Calculated properties

At the DFT-PBEsol level, monoclinic TaVPd$_{10}$ (C2/m) shows a volume of the unit cell of 349.2 Å³ and a number of atoms in the cell of 24.
At the DFT-PBEsol level, B1 AlN shows a volume of the conventional unit cell (Z = 4) of 66.55 Å³ and a volume per atom of 8.318 Å³.
According to DFT (r2SCAN), orthorhombic Lu$_2$O$_3$ (Pbcn) has a volume of the unit cell of 262.9 Å³ and a number of formula units Z of 4.
At the DFT (r2SCAN) level, hexagonal LaRh$_3$Ga$_2$ (P6/mmm) shows a unit-cell volume of 104.9 Å³ and a number of atoms in the cell of 6.
At the r2SCAN+rVV10 level, monoclinic FrSb$_3$F$_{10}$ (C2/m) shows a unit cell volume (Z = 2) of 536.8 Å³.
According to DFT-PBEsol, Cd2HgS3 (P3m1) has a unit cell volume (6 atoms) of 149.6 Å³.
According to DFT (r2SCAN), Mg2NF (I41/amd) has a unit-cell volume of 173.9 Å³, a number of formula units Z of 4 and a volume per atom of 10.87 Å³.
According to SevenNet-l3i5 (machine-learned potential), tetragonal Y$_4$Mn$_3$Re$_3$Ni$_2$Si$_8$ (I-42m) has a unit cell volume of 651.7 Å³ and a number of formula units Z of 2.
According to DFT-PBEsol, rhombohedral Pb$_2$AlTaO$_6$ (R-3) has a unit cell volume (hexagonal axes) of 359.7 Å³, a number of atoms in the cell of 30 and a volume per atom of 11.99 Å³.
According to r2SCAN+rVV10, cubic SrEuAuSb (F-43m) has a unit cell volume of 463.5 Å³ and a number of atoms in the cell of 16.
At the r2SCAN+rVV10 level, monoclinic BaBi$_2$O$_4$ (C2/m) shows a unit-cell volume (28 atoms) of 527.2 Å³.
According to DFT (r2SCAN), tetragonal YbCu$_4$Ga$_8$ (I4/mmm) has a unit cell volume of 393.9 Å³ and a number of formula units Z of 2.